crystal	space group	case	functional	remark	result
CsTl2Br4	#63	-	r2SCAN+rVV10	-	ħω_p (intraband, unscreened) 1.79 eV; lowest unscreened intraband plasma energy over electric-field directions 0.27 eV; lowest plasmon frequency 17.27 eV; interband threshold energy E_ib 0.56 eV; solar-weighted absorptance of an optically thick sample 82 %; visible transmittance T_vis at a film thickness of 10 nm 77 %
AlGeSe	#166	temperature: 600 K	r2SCAN+rVV10	-	phonon thermal conductivity in the a direction inside one 100 nm grain 8.3 W/(m·K); b-axis lattice thermal conductivity of a single 100 nm grain 8.3 W/(m·K); grain-interior phonon thermal conductivity parallel to c at 100 nm grain size 0.60 W/(m·K)
Ca2HgSn	Fm-3m	-	DFT-r2SCAN	-	atomic volume 27.9 Å^3/atom
LiYSe2	#166	-	r2SCAN with spin–orbit coupling	-	a-axis electrical conductivity per relaxation time σ/τ of the undoped material at 900 K 8.2e-05 ×10¹⁸ per Ω m s; conductivity-to-relaxation-time ratio (undoped, c direction, 900 K) 8.4e-05 ×10¹⁸ per Ω m s
Ga2AlBN4	#111	-	SOGGA	-	c13 172.0 GPa; c33 331.8 GPa; c44 187.9 GPa; Poisson's ratio (Hill) 0.247; H_V (empirical estimate) 21.05 GPa; longitudinal sound velocity v_l (polycrystalline) 9.034 km s⁻¹
SrCaMnTiO6	#4	-	r2SCAN+U	-	spontaneous electric polarisation (P_s) 4.2 μC/cm2; upper-bound estimate of the polarization reversal barrier E_b 1.3 meV/atom; upper bound to the double-well depth of the polar distortion 0.3 meV/atom; upper limit of the intrinsic coercive field 18.2 MV/cm; total-energy difference E(nonpolar reference) − E(polar) 0.3 meV/atom
LiMn4O8	P212121	-	r2SCAN+U	-	dE_g/dP -2.8 meV/GPa; calculated slope of E_g versus the natural logarithm of volume 0.33 eV; calculated V(∂E_g^dir/∂V) 0.94 eV; volume scaling exponent of the magnetic moment 0.36; bulk modulus (K) 120 GPa
VRu4Si3	#123	-	DFT-r2SCAN	-	magnetic moment 0.00 μ_B/atom
La2YAgS5	#36	-	r2SCAN shifted to the HSE06 gap	-	calculated absorption onset energy minus bandgap 0.65 eV; photon energy at which the direct absorption coefficient reaches 10 μm⁻¹ 3.02 eV; optical absorption coefficient for vertical transitions at a wavelength of 589 nm 3.0 per μm; ideal PCE at 0.5 μm absorber thickness (direct transitions only) 19.3 %
KCNSe(010) slab	#57	film thickness 10.0 Å	DFT-r2SCAN	-	surface formation energy 0.20 J/m^2
Pd2Pt3Ni2	#107	lattice fixed to that of Co2Pt3Ni2	DFT-HSE06	-	near-Fermi-level density of states (DOS, window half-width ≈ 0.2 eV) 0.523 states/eV per atom; spin polarisation of the electronic states near the Fermi level -52.44 %; largest atomic spin magnetic moment 0.981 μ_B
LiFeO3	P1	neutral Li vacancy (site 2 of 2), 30-atom cell	GAM	not the ground state	total spin moment per cell 17 μ_B; largest atomic spin magnetic moment 2.492 μ_B
Ti3NbPt12	#123	-	DFT-r2SCAN	-	ε_2 at 3 eV excluding the intraband (Drude) term 35; ε_2 at 5 eV excluding the intraband (Drude) term 7.8
Y2AuPt3	P4mm	on the lattice of Y2AuAg3	DFT (LDA)	doubtful	near-Fermi-level density of states (DOS, window half-width ≈ 0.2 eV) 0.458 states/eV per atom
orthorhombic NiSi(001)/hexagonal WS2(0001) junction	-	-	r2SCAN+rVV10	this method failed a lab check: work of separation	W_sep 0.461 J/m^2
glassy aluminum scandium oxide (Sc/(Al+Sc) = 0.33)	-	-	r2SCAN+rVV10	a learned potential made the glass	average Born dynamical charge of aluminum 2.82 e; average Born dynamical charge of oxygen -2.03 e; average Born dynamical charge of scandium 3.53 e
Nb3VP4	#156	lattice fixed to that of Hf3VP4	DFT-PBEsol	-	near-Fermi-level density of states (DOS, window half-width ≈ 0.2 eV) 0.811 states/eV per atom
CaCu(SeO3)2	C2/c	temperature: 300	Boltzmann equation in the hybrid HSE06	without scattering by spins	average κ_L at 300 K (HSE06, BTE) 2.72 W/(m·K); smallest eigenvalue of κ_lat (HSE06, phonon BTE, T = 300 K) 1.65 W/(m·K); κ_L,max/κ_L,min at 300 K (HSE06, BTE) 2.29
MgNi2Sn	#225	-	DFT-r2SCAN	-	spectral reflectance R(λ) at 450 nm 46 %; spectral reflectance R(λ) at 550 nm 40 %; spectral reflectance R(λ) at 633 nm 38 %; spectral reflectance R(λ) at 650 nm 38 %
glassy Ge–Se–S (9 at.% Ge, 67 at.% Se and 24 at.% S)	-	-	r2SCAN+rVV10	a learned potential made the glass; its conductivities tend to be high	κ_min (Cahill-Pohl, 300 K) 0.24 W/(m·K); Cahill-Pohl minimum thermal conductivity at high temperature 0.25 W/(m·K); longitudinal acoustic velocity 2.06 km s⁻¹; shear-wave velocity V_S 1.11 km s⁻¹
C5H16N2O10Te2V2	#2	-	r2SCAN+U+rVV10	-	formation energy -0.84 eV atom⁻¹
Sr2Pb	Pnma	-	HSE06 with spin–orbit coupling	-	Seebeck coefficient along b at zero doping and T = 600 K -192 μV K⁻¹; Seebeck coefficient along b at zero doping and T = 900 K -233 μV K⁻¹
BaSb2F12	P-1	interstitial H	r2SCAN+rVV10 with HSE06 band edges	-	zero-phonon line energy E_ZPL for capture of a hole by the defect with charge 0 5.28 eV; Franck-Condon shift d_FC for capture of a hole by a center of charge 0 2.23 eV; mean phonon energy E_ph for capture of a hole by the 0 charge state 55 meV; lower-bound estimate of the Huang–Rhys parameter S for hole trapping in charge state 0 40.8; classical hole capture barrier from the configuration coordinate diagram (initial charge 0) 1.05 eV; peak emission energy E_em for hole capture at charge 0 (if radiative) 3.05 eV
I-42d AgAlS2(103) on I-42d CuGaSe2(103)	-	-	r2SCAN+rVV10	not checked against measurements	valence band offset E_v(AgAlS2) − E_v(CuGaSe2) -1.30 eV; conduction band offset E_c(AgAlS2) − E_c(CuGaSe2) 0.65 eV